compound  space group  theory  result
Ba2ZrSnO6  P4/mmm  rigid-ion Morse (force field)  unit cell volume 144.1 Å³; number of atoms in the cell 10; volume per atom 14.41 Å³
Se  Pm-3m  GGA-PBEsol  unit cell volume (1 atom) 21.58 Å³
Sr₂CoPdIn₄  #38  r²SCAN  unit cell volume (16 atoms) 395.8 Å³
MgZn3Al  P21/m  r²SCAN  unit cell volume (Z = 2) 162.9 Å³
Ba3Ga4O9  R-3m  r2SCAN+rVV10  unit cell volume (hexagonal axes) 604.4 Å³; number of atoms in the cell 48
Li₂CuScO₄  #119  r²SCAN  unit cell volume (Z = 2) 146.6 Å³
ordered MoS₁.₅Se₀.₅  #156  PBE+D3(BJ)  unit cell volume (6 atoms) 107.0 Å³; volume per atom 17.84 Å³
Y₂BiTe  #166  r²SCAN  unit cell volume (hexagonal axes, 12 atoms) 365.7 Å³
PbAuF₈  #1  r²SCAN  unit cell volume (20 atoms) 278.4 Å³; volume per atom 13.92 Å³
Cd₆S₅Te  #5  Stillinger-Weber (force field)  unit cell volume (Z = 2) 629.2 Å³; volume per atom 26.21 Å³
RhZrTe4  C2/m  r2SCAN+rVV10  unit cell volume 657.1 Å³; number of atoms in the cell 24
Cs₂HgCl₄  #4  PET-OMat-S (machine-learned potential)  unit cell volume 572.8 Å³; number of formula units Z 2; volume per atom 40.92 Å³
Dy₂Co₃Ga₉  #63  GGA-PBE  unit cell volume 887.6 Å³; number of atoms in the cell 56
ZrSi2-type HfSi₂  -  r²SCAN  unit cell volume (Z = 4) 194.6 Å³
Al₂ZrTe₄Cl₂  #164  r2SCAN+D4  unit cell volume 286.0 Å³; number of formula units Z 1; volume per atom 31.78 Å³
NaCaSb  #216  WC  unit cell volume 390.4 Å³; number of atoms in the cell 12